When SrSnN (P4/nmm) is calculated with r2SCAN, the mean Bader charge (Sr) is 1.47 e, the mean Bader charge (Sn) is 0.26 e and the mean Bader charge (N) is -1.73 e.